According to GGA-PBEsol, orthorhombic Al₃InPAsSb₂ (space group Amm2, No. 38) has a ΔEf of -0.2 eV atom⁻¹.
At the r²SCAN level, tetragonal Sc₂IrIn (space group P4/mmm, No. 123) shows a ΔEf of -0.8 eV atom⁻¹.
At the r²SCAN level, monoclinic Ba₃Ca₂Au₂ (space group C2/m, No. 12) shows a ΔEf of -0.5 eV atom⁻¹.
At the vdW-DF2 level, rhombohedral Hf₂GaC (space group R3̄m, No. 166) (remark: doubtful: it includes the strain energy of another functional's geometry) shows a ΔEf of -0.7 eV atom⁻¹.
According to PET-OMat-S (machine-learned potential), CoPt2 (space group I41/amd) has a ΔEf of -0.1 eV atom⁻¹.
According to PET-MAD-S 1.6+D3(BJ) (machine-learned potential), monoclinic InGaSSe (space group Pm, No. 6) has a ΔEf of -0.7 eV atom⁻¹.
According to HSE, tetragonal Y₂NiAuC (space group P4/mmm, No. 123) has a ΔEf of -0.6 eV atom⁻¹.
At the SCAN level, CdI2-type titanium dichloride shows a ΔEf of -1.8 eV atom⁻¹. As measured, it has a formation enthalpy of -515 kJ/mol (CdI2 type).
At the HSE level, monoclinic Mg₃Zn₂CdSe₃Te₃ (space group Cm, No. 8) shows a ΔEf of -1.0 eV atom⁻¹.
According to GGA-PBEsol, rhombohedral CaMn₃O₆ (space group R3, No. 146) has a ΔEf of -2.0 eV atom⁻¹.
According to vdW-DF, hexagonal Sc₃RhCu₂Al₃ (space group P6̄2m, No. 189) (remark: doubtful: it includes the strain energy of another functional's geometry) has a ΔEf of -0.6 eV atom⁻¹.
According to mBEEF, PuSe (space group Pm-3m) has a ΔEf of -1.6 eV atom⁻¹.
According to AM05, Cu2InGaO4 (space group P-6m2) has a ΔEf of -1.2 eV atom⁻¹.
According to r2SCAN+rVV10, Cs5Nb2S4Cl9 (space group Immm) has a ΔEf of -1.8 eV atom⁻¹.
At the MS2 level, orthorhombic chromium(II) chloride (space group Pnnm, No. 58) shows a ΔEf of -1.2 eV atom⁻¹. In the lab, CrCl2 (Pnnm) shows a formation enthalpy of -395 kJ/mol (298 K).
According to r2SCAN+D3(BJ), rhombohedral Mg₂HgZnSe₄ (space group R3m, No. 160) has a ΔEf of -1.0 eV atom⁻¹.
At the r²SCAN level, hexagonal LaIr₃Ge₂ (space group P6/mmm, No. 191) shows a ΔEf of -0.7 eV atom⁻¹.
According to r²SCAN, Zn7GaAl4 (space group P-3m1) has a ΔEf of 0.0 eV atom⁻¹.
At the r2SCAN-L level, Ti3ZrBi2P2 (space group P-3m1) (P3m1 order with 4% unlike pairs) (remark: doubtful: it includes the strain energy of another functional's geometry) shows a ΔEf of -0.8 eV atom⁻¹.
At the r²SCAN level, Ag2CuMgCl6 (space group P1) shows a ΔEf of -1.1 eV atom⁻¹.
According to DFT-LDA, orthorhombic K₄Ga₃BC₄ (space group Imm2, No. 44) (remark: doubtful: it includes the strain energy of another functional's geometry) has a ΔEf of 0.5 eV atom⁻¹.
According to rev-vdW-DF2, AuLi2S2 (space group I4/mmm) has a ΔEf of -0.8 eV atom⁻¹.
At the MACE-MPA-0 (machine-learned potential) level, tetragonal RuSn₂ (space group I4/mcm, No. 140) shows a ΔEf of -0.2 eV atom⁻¹.
According to mBEEF, InAl3NSb3 (space group R3m) has a ΔEf of -0.2 eV atom⁻¹.
At the r²SCAN level, BaSr3Sn2 (space group Pmc21) shows a ΔEf of -0.8 eV atom⁻¹.
According to PET-OMat-S (machine-learned potential), δ-Pd₂Al₃ has a ΔEf of -0.8 eV atom⁻¹.
According to r²SCAN, trigonal Ca₃In₃O₄ (space group P3̄m1, No. 164) (spin-restricted) has a ΔEf of -2.1 eV atom⁻¹.
According to r²SCAN, monoclinic aluminium phosphate (space group Cm, No. 8) has a ΔEf of -1.8 eV atom⁻¹. In experiments on AlPO4 (phase not stated), the formation enthalpy is -1733 kJ/mol (298 K).
According to B3LYP, mullite-type BiMn₂O₅ has a ΔEf of -1.8 eV atom⁻¹.
According to r²SCAN, Hf2Zn3In (space group Fmmm) has a ΔEf of -0.2 eV atom⁻¹.
According to r2SCAN+U, tetragonal sodium manganese dioxide (space group I4₁/amd, No. 141) has a ΔEf of -2.0 eV atom⁻¹.
At the r²SCAN level, monoclinic Ca₃Rh₂Si₄ (space group C2/m, No. 12) shows a ΔEf of -0.8 eV atom⁻¹.